Computed values

HSE06 predicts that Sr2LaSnO (space group P4/mmm) has a cell volume of 132.7 Å³, a number of formula units Z of 1 and a volume per atom of 26.53 Å³.
r2SCAN gives AgPt5 (space group P4/mmm) a cell volume V of 93.47 Å³, a number of formula units Z of 1 and a volume per atom of 15.58 Å³.
r2SCAN gives Li2NaInI4 (space group P2/m) a volume of the unit cell (Z = 1) of 263.1 Å³ and a volume per atom of 32.88 Å³.
PW91 predicts that face-centered tetragonal In has a unit cell volume (2 atoms) of 55.04 Å³.
PBE predicts that Ag8Cu7Al (space group P3m1) has a cell volume (16 atoms) of 244.7 Å³.
LDA predicts that ordered AlTe0.25Se0.5S0.25 (space group P3m1) has a cell volume V (8 atoms) of 195.4 Å³.
r2SCAN+rVV10 gives PdSe (space group P42/m) a cell volume V (Z = 8) of 316.5 Å³.
r2SCAN+rVV10 gives Cs2CoMnSe4 (space group C2/c) a cell volume V of 971.5 Å³ and a number of formula units Z of 4.
PET-OMAD-S (machine-learned potential) predicts that Zr2Si4C3Ge3 (space group P3m1) has a volume of the unit cell (Z = 1) of 208.9 Å³.
r2SCAN gives MgCuAu2 (space group P4/mmm) a unit cell volume of 63.16 Å³, a number of atoms in the cell of 4 and a volume per atom of 15.79 Å³.
r2SCAN gives IrF5 (space group Cmc2_1) a conventional cell volume (Z = 4) of 388.3 Å³ and a volume per atom of 16.18 Å³.
rev-vdW-DF2 predicts that Ge2SeS (space group Pm) has a unit cell volume of 88.27 Å³ and a number of formula units Z of 1.
PET-OMat-S (machine-learned potential) predicts that ordered MgTe0.25Se0.75 (space group Pm-3m) has a cell volume V (8 atoms) of 179.7 Å³ and a volume per atom of 22.46 Å³.
r2SCAN predicts that Sr4Zr3PbO12 (space group P-1) has a conventional cell volume (Z = 1) of 281.3 Å³.
r2SCAN predicts that Ba3Ac2PuN6 (space group C2/m) has a volume of the conventional unit cell (24 atoms) of 483.6 Å³.
PBEsol predicts that AuGeAs (space group C2) has a unit cell volume of 254.3 Å³ and a number of formula units Z of 4.
PBE gives cubic SrTiO3 (space group Pm-3m) a unit cell volume of 60.99 Å³ and a number of atoms in the cell of 5.
HSE06 predicts that rhombohedral BiAlO3 (space group R3c) has a unit-cell volume (hexagonal axes) of 333.1 Å³ and a number of atoms in the cell of 30.
r2SCAN gives Na5AuP2 (space group P6_3/mmc) a unit-cell volume (16 atoms) of 372.6 Å³.
r2SCAN+rVV10 gives In4PbBi3 (space group I4/mcm) a cell volume V of 930.6 Å³ and a number of atoms in the cell of 32.
MACE-MPA-0 (machine-learned potential) predicts that ordered Mg0.5Zn0.5Ti (space group P4mm) (remark: doubtful: it relaxed to a cell whose proportions differ from the given one's by over 8%) has a conventional cell volume (4 atoms) of 70.32 Å³ and a volume per atom of 17.58 Å³.
LDA predicts that ordered Mo0.5W0.5C (space group P6_3/mmc) has a unit cell volume of 80.59 Å³, a number of atoms in the cell of 8 and a volume per atom of 10.07 Å³.
PBEsol predicts that Hf5VC6 (space group C2/m) has a cell volume V (Z = 2) of 279.4 Å³.
HSE06 gives MnFeAgAl3 (space group I4/mmm) (remark: doubtful) a volume of the unit cell (Z = 4) of 353.4 Å³.